{"compound": "AgBiZrS₄", "space_group": "Imma", "method": "r2SCAN + spin-orbit coupling", "remark": "The undoped crystal's own electrons and holes change the coefficient by 10 μV/K or more up to 10¹⁸ per cm³ at 900 K, and the second set's often at heavier doping and lower temperature too. Those values hang on the gap, and on giving electrons and holes the same relaxation time. r2SCAN usually makes a gap too narrow. HSE06 gives these bands a gap of 1.32 eV", "intrinsic carrier concentration at 600 K [per cm³]": 9.9e+15, "intrinsic carrier concentration at 900 K [per cm³]": 4e+17}